Calculations on MgSiAs2 (101) covered by LaMg (100) with r²SCAN+rVV10 yield a shortest interatomic distance across the interface of 2.63 Å and an interface dipole barrier of -1.30 eV.
Calculations on PaPd6Tl (space group P4/mmm) with DFT (r2SCAN) yield a 6s-projected electron count per Tl site in the occupied bands of 1.4, a Tl 6s-band center vs. E_F (occupied states) of -7.00 eV, a 6p-projected electron count per Tl site in the occupied bands of 1.8 and a Tl 6p-band center vs. E_F (occupied states) of -3.81 eV.
With PET-OMat-S (machine-learned potential), we obtain for InGa4As5 (space group I-4m2, no. 119) (remark: without LO-TO splitting) a highest-frequency Γ mode without LO–TO splitting of 258 cm-1.
Calculations on Ni3Zn2Ge (space group Cmmm, no. 65) with hybrid DFT (HSE06) yield a calculated E_gap of 0.00 eV.
With optB86b-vdW, we obtain for Ti3Si4C7 (space group R3m) (remark: doubtful) a m_e* of 0.78 mₑ.
With r²SCAN+rVV10, we obtain for non-crystalline Al0.82Si0.12Hf0.06O0.64N0.64 (remark: a learned potential made the glass) a minimum thermal conductivity κ_min at room temperature from the Cahill model of 1.4 W/m·K, a Cahill-Pohl minimum thermal conductivity at high temperature of 1.9 W/m·K, a longitudinal acoustic velocity of 8.20 km/s and a shear wave velocity of 4.60 km/s.
Calculations on Ag3Au5 (space group Amm2) with DFT-PBEsol yield a lowest ω_opt(Γ) (< 0 if imaginary) of 50.89 cm-1.
With r²SCAN+rVV10, we obtain for Na2MgBr4 (space group Cmmm) an E above hull of 12 meV/atom, a cohesive energy per atom of 3.18 eV atom⁻¹ and a density ρ of 3.35 g/cc.
Calculations on a neutral C-site vacancy (V_C) in CH3CsN2O (space group P212121, no. 19) (C-rich growth conditions) with r²SCAN+rVV10 yield an E_f (unrelaxed) of 9.46 eV and a ΔM_tot of 2 μB.
With r²SCAN+rVV10, we obtain for C9H12INO3 (space group P21, no. 4) a shortest H–O bond length of 0.98 Å, a shortest H–N bond length of 1.03 Å, a shortest C–H bond length of 1.08 Å, a shortest C–O bond length of 1.25 Å, a closest C–C contact distance of 1.39 Å and a shortest C–I bond length of 2.11 Å.
Calculations on rock-salt SrS (space group Fm-3m, no. 225) with hybrid DFT (HSE06) yield an enthalpy of formation of -2.33 eV atom⁻¹. When SrS (Fm-3m) is measured, the formation enthalpy is -452.7 kJ/mol (cubic, 298 K).
Calculations on CaYNi2Si4 (space group Amm2, no. 38) with DFT (r2SCAN) yield a mean interband ε″ (800–2500 nm) of 22.
Calculations on SnSi5 (space group Imm2, no. 44) with LAK yield a calculated E_gap of 0.83 eV.
Calculations on Dy on Cd's site in CdAlAsSe (space group R3m) (in the growth that favours it most) with r²SCAN+rVV10 with HSE06 band edges yield a defect formation energy at the valence band maximum (q = +1) of 0.41 eV, a defect formation energy at the valence band maximum (q = 0) of 2.39 eV and a defect formation energy at the valence band maximum (q = -1) of 4.79 eV.
With DFT (r2SCAN), we obtain for K2Na4Be2O5 (space group P42/mnm, no. 136) a highest polar LO phonon frequency of 1012 cm-1.
With DFT (r2SCAN), we obtain for Sc3RuCu2 (space group P4/mmm) an EFG tensor eigenvalue V_zz for Ru of 5.41 ×10²¹ V/m², a η_Q(Ru) of 0.00, an abs(C_Q) for Ru of 60.1 MHz, a max. NQR freq. (Ru) of 18.0 MHz, an EFG tensor eigenvalue V_zz for Cu of -0.87 ×10²¹ V/m² and a η_Q(Cu) of 0.00.
With DFT (r2SCAN), we obtain for CuAu4Zn2Ge (space group R-3m) an EFG tensor eigenvalue V_zz for Cu of -0.31 ×10²¹ V/m², a η_Q(Cu) of 0.00, an abs(C_Q) for Cu of 1.63 MHz, a max. NQR freq. (Cu) of 0.814 MHz, an EFG tensor eigenvalue V_zz for Zn of 2.37 ×10²¹ V/m² and a η_Q(Zn) of 0.00.
With DFT (r2SCAN), we obtain for the (001) surface of Mg2In3Sn3 (space group Pmmm) (ending in MgIn over 2 Sn) a work function Φ of 3.91 eV.
Calculations on Cm2WN4 (space group Fddd) with DFT (r2SCAN) yield an E above hull of 0.0 meV/atom, a cohesive energy per atom of 6.24 eV atom⁻¹, a density ρ of 11.08 g/cc, a total magnetization of 0.00 μB per formula unit and an energy of formation including the spin-orbit interaction of -1.274 eV atom⁻¹.
Calculations on the (001) surface of Ba2ErCl7 (space group P21/c) (ending in Cl over Ba, Cl and Cl, from the bulk band edges) with r²SCAN+rVV10 (remark: 4f levels left out) yield a surface ionisation energy of 6.95 eV.
With DFT-PBEsol, we obtain for Cd2SiS4 (space group I-42m, no. 121) (+1% uniaxial deformation along [100]) a lowest ω_opt(Γ) (< 0 if imaginary) of 63.18 cm-1, a ⟨ε_∞⟩ of 5.498 and a static refractive index n(0) averaged over directions of 2.345.
With DFT (r2SCAN), we obtain for La2MgCSb (space group P4/mmm, no. 123) an EFG tensor eigenvalue V_zz for La of -32.0 ×10²¹ V/m², a η_Q(La) of 0.04, an abs(C_Q) for La of 159 MHz, a max. NQR freq. (La) of 34.2 MHz, an EFG tensor eigenvalue V_zz for Mg of -4.92 ×10²¹ V/m² and a η_Q(Mg) of 0.00.
With LC-ωPBE, we obtain for Cs2SCl2Br4 (space group I4/mmm, no. 139) (same cell size and shape as Cs2SeCl2Br4) a calculated E_gap of 6.76 eV.
With DFT (LDA), we obtain for CoAg5 (space group Cmmm, no. 65) (remark: not the ground state; doubtful: it includes the strain energy of another functional's geometry) an enthalpy of formation of 0.31 eV atom⁻¹.
Calculations on YAl2B2N5 (space group Imm2) with PET-OMat-S (machine-learned potential) yield an enthalpy of formation of -0.93 eV atom⁻¹.
With hybrid DFT (HSE06), we obtain for Gd on Zn's site in MgZnO2 (space group R-3m) (remark: 4f levels left out) a (+/0) charge transition level above the VBM of 4.45 eV and a (+/0) charge transition level below the CBM of 0.02 eV.
With DFT (r2SCAN), we obtain for Hf4SnPN2 (space group P-6m2, no. 187) a DOS at the Fermi level (SOC included) of 0.26 per eV per atom.
With r²SCAN+SOC, we obtain for PtSnS (space group Pca21, no. 29) (remark: The undoped crystal's own electrons and holes change the coefficient by 10 μV/K or more up to 10¹⁹ per cm³ at 900 K, and the second set's often at heavier doping and lower temperature too. Those values hang on the gap, and on giving electrons and holes the same relaxation time. r2SCAN usually makes a gap too narrow. HSE06 gives these bands a gap of 1.03 eV) a σ/τ at zero doping and T = 600 K of 0.0063 ×10¹⁸ per Ω m s and a σ/τ at zero doping and T = 900 K of 0.14 ×10¹⁸ per Ω m s.
With DFT (LDA), we obtain for InPb2 (space group I4/mmm, no. 139) an electronic density of states near the Fermi level (within about 0.2 eV) of 0.489 states/eV per atom.
With DFT (r2SCAN), we obtain for RaSnTeO6 (space group P312, no. 149) a 5s-projected electron count per Sn site in the occupied bands of 0.7, a band center ε_5s − E_VBM of occupied Sn states of -5.86 eV, a 5p-projected electron count per Sn site in the occupied bands of 0.9, a band center ε_5p − E_VBM of occupied Sn states of -3.35 eV, a 5s-projected electron count per Te site in the occupied bands of 0.7 and a band center ε_5s − E_VBM of occupied Te states of -8.97 eV.
Calculations on Rb4BeO3 (space group P-1, no. 2) with hybrid DFT (HSE06) yield a calculated E_gap of 3.14 eV.
With DFT-PBEsol, we obtain for K2Na2SSe (space group P4mm, no. 99) an enthalpy of formation of -1.08 eV atom⁻¹.